Calculated properties

barium hexafluorotitanate (R-3m), Y replacing Ba (YBa) by r2SCAN with HSE06 band edges (remark: further charges may be stable) → 0–0 transition energy for hole capture starting from charge state 0 4.50 eV, Franck-Condon shift d_FC for capture of a hole by a center of charge 0 1.42 eV, avg. phonon energy (h⁺ capture at q = 0) 53 meV, classical NMP hole-capture barrier (initial charge state 0) 1.68 eV, luminescence band maximum for radiative capture of a hole by the defect with charge 0 3.09 eV, spectral width of the emission at T = 300 K (h⁺ capture, initial q = 0) 0.73 eV
IrSbAs (P21/c), S replacing As (SAs) by r2SCAN with HSE06 band edges (remark: further charges may be stable) → 0–0 transition energy for hole capture starting from charge state -1 0.93 eV, Franck-Condon shift d_FC for capture of a hole by a center of charge -1 0.26 eV, avg. phonon energy (h⁺ capture at q = -1) 18 meV, lower bound on the HR factor for hole capture at charge -1 14.8, classical NMP hole-capture barrier (initial charge state -1) 0.43 eV, luminescence band maximum for radiative capture of a hole by the defect with charge -1 0.67 eV